Simulation summary

- Na₂Li₂SrP₂ (R3̄m): LAK net magnetization 0.0 μ_B/atom
- Cs₂CeGaI₆ (Fm3̄m): r2SCAN+U (remark: the magnetic order is undecided) net magnetization 0.1 μ_B/atom
- NASICON-type Na₃Fe₂(PO₄)₃ (C2/c): r2SCAN+U net magnetization 0.0 μ_B/atom
- Rb₂O (Pnma): r2SCAN net magnetization 0.0 μ_B/atom
- Ni₃CoO₆ (R3): r2SCAN+U net magnetization 0.3 μ_B/atom
- hexagonal LaCl3 (P63/m): r2SCAN net magnetization 0.0 μ_B/atom
- HgIn (P4/mmm): r2SCAN net magnetization 0.0 μ_B/atom
- Fe₂CoN (C222₁): r2SCAN net magnetization 0.0 μ_B/atom
- Sr₂GeO₄ (Fddd): r2SCAN net magnetization 0.0 μ_B/atom
- EuNbO₄ (I4₁/amd): r2SCAN (remark: the magnetic order is undecided) net magnetization 0.0 μ_B/atom
- LaMgPtIn₃ (Cmcm): r2SCAN net magnetization 0.0 μ_B/atom
- LiLuMgAg (F4̄3m): r2SCAN net magnetization 0.0 μ_B/atom